SrO (No. 221), under 20 GPa; rSCAN; calculated bandgap energy 3.26 eV; vs expt.: SrO (Fm-3m) at ambient pressure: band gap 5.8 eV